DFT results

Compound & Space group & System & Method & Remark & Result \\
\hline
Sr2CaP2 & Ibam & interstitial Sr, in the growth that favours it most & r²SCAN+rVV10 with HSE06 band edges & further charges may be stable & formation energy with Fermi level in mid gap 1.67 eV \\
C12H12Cl4N2Ni & P-1 & on the lattice of C12H12Cl4N2Pd & vdW-DF3-opt2 & doubtful & hole mass (harmonic mean over directions) 4.509 m_e \\
CsYCoBr$_6$ & C2, no. 5 & - & r²SCAN+U+rVV10 shifted to the HSE06 gap & - & refractive index at long wavelengths 1.75; electronic permittivity 3.06; refractive index at 589 nm 1.79; birefringence at long wavelengths 0.017; birefringence at 589 nm 0.022; Abbe number 29 \\
NaSrCrO$_4$ & P2$_1$/m, no. 11 & - & hybrid DFT (HSE06) & - & sizes of the largest moments within atomic spheres (Cr) 0.76 μB \\
La$_2$NiAl$_4$Ge$_2$ (101) surface & I4/mmm, no. 139 & t$_{film}$ = 16.6 Å & DFT (r2SCAN) & - & calculated band gap 0.00 eV \\
Na$_3$Li$_2$PuO$_6$ & C2/m, no. 12 & - & r²SCAN+U & - & mean Bader basin volume (Na) 7.8 Å³; mean Bader basin volume (Li) 3.2 Å³; mean Bader basin volume (Pu) 12.9 Å³; mean Bader basin volume (O) 15.4 Å³ \\
In$_3$(BF$_4$)F$_2$ & Cmcm, no. 63 & electrons as charge carriers & r²SCAN with spin–orbit coupling & - & Seebeck coefficient at 300 K (doping 1e+18 per cm³) -552 μV/K; Seebeck coefficient at 300 K (doping 1e+19 per cm³) -355 μV/K; Seebeck coefficient at 300 K (doping 1e+20 per cm³) -168 μV/K; Seebeck coefficient at 300 K (doping 1e+21 per cm³) -50 μV/K \\
Y$_2$NiF$_8$ & C2/m, no. 12 & - & r²SCAN+U & - & nearest neighbours (Ni–F) 1.92 Å; nearest neighbours (Y–F) 2.10 Å \\
melt-quenched amorphous germanium-sulfur (27 at.% Ge and 73 at.% S) & - & - & r²SCAN+rVV10 & a learned potential made the glass & harmonic heat capacity (100 K) 0.289 J/(g K); harmonic heat capacity (150 K) 0.382 J/(g K); harmonic heat capacity (200 K) 0.443 J/(g K); harmonic heat capacity (250 K) 0.482 J/(g K); harmonic heat capacity (300 K) 0.508 J/(g K); harmonic heat capacity (400 K) 0.536 J/(g K) \\
Cu$_2$BiAlSe$_4$ & I$\bar{4}$2m, no. 121 & - & mBJ & - & calculated smallest direct gap 0.883 eV \\
Cs2NaUOF5 & I4mm & - & r²SCAN+U & - & quadrupole coupling size (Na) 0.106 MHz; highest NQR line (Na) 0.056 MHz; field gradient Vzz (O) -2.02 ×10²¹ V/m²; field gradient's asymmetry (O) 0.05; quadrupole coupling size (O) 1.25 MHz; highest NQR line (O) 0.375 MHz \\
NiFeTa$_4$O$_{12}$ & Cmmm, no. 65 & at a temperature of 300 K & r²SCAN+U & - & median free path (heat carriers) 20 nm; median speed (heat carriers) 2.6 km/s; median lifetime (heat carriers) 6.7 ps \\
PdInGa$_5$ & P4/mmm, no. 123 & - & DFT (r2SCAN) & - & width of hyperbolic range 0.00 eV; mean interband ε2 from 800 to 2500 nm 82 \\
Hg$_2$CdTe$_2$Se (310) surface & Cmc2$_1$, no. 36 & - & DFT (r2SCAN) & - & surface energy 0.16 J/m² \\
TiSnO4 & I41md & - & r²SCAN+D3(BJ)-ATM & - & volume 11.2 Å³ per atom \\
Ga$_4$V$_2$O$_9$ & C2/c, no. 15 & - & r²SCAN+U & - & calculated band gap 1.18 eV \\
FeAsS (iron arsenic sulfide) & Pmn2$_1$, no. 31 & - & DFT (r2SCAN) & - & field gradient Vzz (S) 7.26 ×10²¹ V/m²; field gradient's asymmetry (S) 0.11; quadrupole coupling size (S) 12.2 MHz; highest NQR line (S) 6.10 MHz \\
chalcopyrite CuAlSe2 & I-42d & carriers: holes & a model fitted to full electron-phonon transport (PBEsol, on bands fitted to HSE06's, with spin-orbit coupling) & - & best power factor with holes, as a mean over directions, by a model fitted to full matrix elements 11 μW/(cm K²) \\
SrLa3MgAlO8 & Amm2 & electrons & r²SCAN with spin–orbit coupling & - & Seebeck coefficient at 300 K (doping 1e+18 per cm³) -430 μV/K; Seebeck coefficient at 300 K (doping 1e+19 per cm³) -237 μV/K; Seebeck coefficient at 300 K (doping 1e+20 per cm³) -82 μV/K \\
CsPb$_2$MnBr$_8$ & P$\bar{1}$, no. 2 & - & hybrid DFT (HSE06) & - & calculated gap of one spin 3.94 eV \\
trigonal ZrSe$_2$(0001) grown on cubic GeTe(111) & - & - & r²SCAN+rVV10 with HSE06 band edges & - & valence offset (film less substrate) -0.59 eV; conduction offset (film less substrate) -0.02 eV \\
Pt3STeSe4 & P1 & - & SCAN+rVV10 & - & formation energy -0.50 eV per atom \\
ZnPdTeO$_6$ & P$\bar{3}$1c, no. 163 & p-type conduction & HSE06 with spin–orbit coupling & - & highest power factor over relaxation time (300 K) 29 ×10¹⁰ W/(m K² s); highest power factor over relaxation time (600 K) 42 ×10¹⁰ W/(m K² s); highest power factor over relaxation time (900 K) 44 ×10¹⁰ W/(m K² s) \\
double perovskite Sr$_2$LuIrO$_6$ & - & - & hybrid DFT (HSE06) & - & sizes of the largest moments within atomic spheres (Ir) 0.94 μB; sizes of the largest moments within atomic spheres (O) 0.11 μB \\